formula, symmetry, method, result
CdGe15Si16S48, P1, r²SCAN+D4, cell volume (80 atoms) 1866 Å³; volume per atom 23.32 Å³
Hf3ZrO8, Pm, r²SCAN, volume of the unit cell 119.5 Å³; number of formula units Z 1
Ga3N2As, P3m1, GGA-PBE, cell volume 93.38 Å³; number of formula units Z 1
NiH, Fm-3m, GGA-PBEsol, conventional cell volume 49.44 Å³; number of atoms in the cell 8